{"compound": "calcium hafnium oxide (Ca2Hf3O8)", "space_group": "C2/m", "method": "Boltzmann equation in r2SCAN", "share of the lattice thermal conductivity that is tunnelling between modes at 300 K by the Boltzmann equation in r2SCAN [%]": 4.09, "ratio of the best direction's lattice thermal conductivity to the worst's at 300 K by the Boltzmann equation in r2SCAN": 1.73, "lattice thermal conductivity in r2SCAN at 300 K in the worst direction [W/(m K)]": 5.20, "mean width of the phonons, as a share of their frequency, at 300 K by the Boltzmann equation in r2SCAN [%]": 1.82, "mean lattice thermal conductivity at 300 K by the Boltzmann equation in r2SCAN [W/(m K)]": 7.14}